First-principles data

* WCu5Al4 (P4/mmm): SevenNet-l3i5 (machine-learned potential) (remark: doubtful: it relaxed to a cell whose proportions differ from the given one's by over 8%) unit cell volume (Z = 1) 135.3 Å³
* FeRuSi4 (#166): revPBE unit cell volume (hexagonal axes) 257.4 Å³, number of atoms in the cell 18
* CoMnRb2H6 (#139): DFT-r2SCAN unit cell volume (20 atoms) 252.0 Å³
* NiZnSrSi2N (#22): vdW-DF3-opt1 unit cell volume 370.0 Å³, number of atoms in the cell 24